## SnTaSe4 in C2/m
r2SCAN+rVV10 results
elastic modulus c11: 40.2 GPa
elastic modulus c12: 20.6 GPa
elastic modulus c13: 26.6 GPa
elastic modulus c22: 96.9 GPa
elastic modulus c23: 19.4 GPa
elastic modulus c33: 90.0 GPa

## Rb2Te in P6_3/mmc
r2SCAN and r2SCAN+rVV10 results
static relative permittivity: 10.3

## CrCoRuGa in F-43m
DFT-HSE06 results
calculated minimum direct band gap: 0.49 eV

## RbAg2AsO4 in I-42m
DFT-HSE06 results
calculated minimum direct band gap: 2.83 eV
calculated Eg (with SOC): 2.06 eV

## Pd3Nb2O8 in P-1, in the unit cell of Cu3Nb2O8
SevenNet-l3i5 (machine-learned potential) results
remark: without LO-TO splitting
highest optical phonon frequency at Γ: 778 cm-1

## LaScNpO6 in P-31c
r2SCAN shifted to the HSE06 gap results
ordinary index no at 589 nm (E ⊥ c): 2.12
refractive index n in the crystallographic c direction at λ = 589 nm: 1.99

## PtO2 in P6_3mc, N at the O position (N_O), on the 2b lattice site, (x, y, z) = (1/3, 2/3, 0.39)
r2SCAN+rVV10 with HSE06 band edges results
ZPL for capture of a valence-band hole (initial charge state -1): 1.90 eV
Franck–Condon shift for hole capture at charge -1: 0.31 eV
mean energy of the phonons coupled to hole capture by a centre of charge -1: 62 meV
lower-bound estimate of the Huang–Rhys parameter S for hole trapping in charge state -1: 5.1
ΔEb (classical, nonradiative hole capture, q = -1): 1.99 eV
emission maximum assuming radiative hole capture by a center of charge -1: 1.58 eV

## Na2YBiO4 in P2/m
optB88-vdW results
calculated min. direct gap: 2.478 eV

## MgTlBiCl6 in P312, ε_biax = -1.2% in the (11-20) plane
DFT-PBEsol results
lowest ω_opt(Γ) (< 0 if imaginary): 25.21 cm-1
average high-frequency dielectric constant: 3.615
directionally averaged long-wavelength refractive index: 1.901

## PdSnBi2 in Cmmm
DFT (LDA) results
atomic volume: 26.3 Å^3/atom

## C39H31NO4S in P1
r2SCAN+rVV10 results
atomic volume: 9.8 Å^3/atom

## In2ZrSe3 in P2_1/m
DFT-HSE06 results
calculated VBM–CBM gap: 0.37 eV

## Sc2PdGa in P4/mmm
DFT-r2SCAN results
CIELAB lightness L*: 74
a* value: 4
colour coordinate b*: 4
metric chroma C*ab: 5

## In3Al2As3Sb2 in R3m, +3% biaxial (10-10) strain at constant perpendicular cell length
DFT-PBEsol results
lowest ω_opt(Γ) (< 0 if imaginary): 30.19 cm-1

## B2CS in I-42d
DFT-r2SCAN results
position of the strongest Raman peak: 740 cm-1
percentage of the total Raman spectral area in the strongest line: 19
absolute Raman scattering efficiency of the strongest line: 210 ×10⁻⁹ per cm per sr
Raman efficiency (total): 1100 ×10⁻⁹ per cm per sr
average high-frequency dielectric constant ε∞: 7.43

## WAlB MAB phase
DFT-r2SCAN results
W-site Vzz: 6.96 ×10²¹ V/m²
tungsten electric field gradient (EFG) asymmetry parameter: 0.61
Al-site Vzz: -0.97 ×10²¹ V/m²
aluminum electric field gradient (EFG) asymmetry parameter: 0.63
magnitude of the Al quadrupole coupling constant: 3.43 MHz
highest NQR transition frequency for Al: 0.965 MHz

## YRh6Sb4 in P-6m2
DFT-r2SCAN results
interband imaginary permittivity ε″ at 0.5 eV: 29
interband imaginary permittivity ε″ at 0.75 eV: 30
interband imaginary permittivity ε″ at 1 eV: 21
interband imaginary permittivity ε″ at 1.25 eV: 23
interband imaginary permittivity ε″ at 1.5 eV: 21
interband imaginary permittivity ε″ at 2 eV: 22

## rutile-type VF2
r2SCAN+U results
max. atomic moment: 2.28 μB
net magnetization: 0.00 T
energy change from FM to the most stable non-FM ordering: -4.2 meV per magnetic atom

## Cs4K3NaF8 in R-3m
DFT-r2SCAN results
K-site Vzz: 2.29 ×10²¹ V/m²
potassium electric field gradient (EFG) asymmetry parameter: 0.33
magnitude of the K quadrupole coupling constant: 3.34 MHz
highest NQR transition frequency for K: 1.70 MHz
Na-site Vzz: 0.48 ×10²¹ V/m²
sodium electric field gradient (EFG) asymmetry parameter: 0.00

## Ag2SbTe3 in Immm
r2SCAN+rVV10 results
interband imaginary permittivity ε″ at 3 eV: 15
interband imaginary permittivity ε″ at 5 eV: 4.3

## P-AuBr (001)/cubic AlP (110) stack
r2SCAN+rVV10 results
ideal work of separation (W_sep): 0.179 J/m2
shortest interatomic distance across the interface: 3.32 Å
interface dipole: -0.0613 eV

## Y3In3HfSe8 in R-3m
r2SCAN+rVV10 results
Hf-site Vzz: -2.50 ×10²¹ V/m²
hafnium electric field gradient (EFG) asymmetry parameter: 0.00
magnitude of the Hf quadrupole coupling constant: 204 MHz
highest NQR transition frequency for Hf: 43.6 MHz

## Ga2AlSb3 in I-4m2
r2SCAN+rVV10 results
remark: without LO-TO splitting
highest optical phonon frequency at Γ: 336 cm-1

## Hf3Zr3CoAl2 in P-62m
DFT-r2SCAN results
magnitude of the Co spin magnetic moment with spin-orbit coupling: 0.12 μB
total ms (with SOC): 0.57 μB per formula unit

## Ba16CuAl6NbSb8S40 in P1
HSEsol results
calculated Eg (with SOC): 1.67 eV
calculated density: 4.18 g/cm³
energy above the lowest-energy combination of other phases: 18 meV/atom

## Au3CuS2 in I4_1/amd
DFT-HSE06 results
calculated VBM–CBM gap: 1.01 eV

## Zn5TeSe4 in R3m
r2SCAN + spin-orbit coupling results
remark: The undoped crystal's own electrons and holes change the coefficient by 10 μV/K or more up to 10¹⁸ per cm³ at 900 K, and the second set's often at heavier doping and lower temperature too. Those values hang on the gap, and on giving electrons and holes the same relaxation time. r2SCAN usually makes a gap too narrow. HSE06 gives these bands a gap of 1.17 eV
Seebeck coefficient at zero doping and T = 600 K: -311 uV/K
Seebeck coefficient at zero doping and T = 900 K: -239 uV/K

## Sr2Pd5Pt5 in Pmmm
DFT-r2SCAN results
atomic volume: 18.5 Å^3/atom

## Li3Er2BiS6 in C2/m
DFT-HSE06 results
remark: 4f levels left out
calculated minimum direct band gap: 3.71 eV

## CuSnO(AsO4) in C2/c
DFT-r2SCAN results
real part of the dielectric function at 633 nm: 3.4
ε″(633 nm): 1.1

## AlN, interstitial P diffusion, q=-1
CCSD(T) embedded in RPA+ results
remark: this method missed its lab check
Em (3D): 1.49 eV

## CaMgO4 in P-1, P-1 configuration, 58% heteroatomic pairs
DFT-HSE06 results
configurational energy (P21/c ordering taken as zero): 12.99 meV/atom